{"compound": "LaYTi2O6", "space_group": "Pmc21", "method": "r²SCAN+U", "shear modulus of elasticity [GPa]": 68.1, "modulus of elasticity [GPa]": 181, "Poisson coefficient": 0.33, "D_calc [g/cm^3]": 5.73, "bulk modulus (K) [GPa]": 177, "universal elastic anisotropy (AU)": 0.43}
{"compound": "Ga3PTe3", "space_group": "Cm, No. 8", "method": "HSE06 + SOC", "σ/τ (undoped, best-conducting axis, 300 K) [×10¹⁸ per Ω m s]": 0.0010, "σ/τ (undoped, best-conducting axis, 600 K) [×10¹⁸ per Ω m s]": 0.13, "σ/τ (undoped, best-conducting axis, 900 K) [×10¹⁸ per Ω m s]": 0.95, "undoped σ/τ along the second-best conducting axis at 300 K [×10¹⁸ per Ω m s]": 0.00071, "undoped σ/τ along the second-best conducting axis at 600 K [×10¹⁸ per Ω m s]": 0.096, "undoped σ/τ along the second-best conducting axis at 900 K [×10¹⁸ per Ω m s]": 0.69}